Computed values

crystal & space group & functional & directionally averaged hole effective mass (harmonic mean) [m_0] \\
\hline
monoclinic C$_{18}$H$_{10}$Br$_{2}$O$_{2}$S$_{2}$ & P2$_{1}$/c & rVV10 & 4.594 \\